At the HSE level, indium sulfide bromide (Pbca, #61) shows a magnetic moment of 0.00 Bohr magnetons per atom.
At the r²SCAN level, BaCa5 (P4/mmm, #123) shows a calculated energy band gap of 0.00 eV.
According to r²SCAN, Co2Si3P (P-4m2, #115) (remark: metallic, and in good metals electrons carry most of the heat) has a K/G of 2.71, a longitudinal acoustic velocity of 7.14 km s⁻¹, a v_t of 3.55 km s⁻¹, an average elastic wave velocity v_m of 3.98 km s⁻¹, a Debye temperature T_D of 513 K and a minimum lattice thermal conductivity κ_min of 1.5 W/(m·K).
According to TPSS, a germanium-on-antimony substitution in LiCa3SbO6 (R-3c, #167) (1 in 4) has a total magnetic moment per cell of 1 Bohr magnetons and a maximum atom-resolved spin moment of 0.096 Bohr magnetons.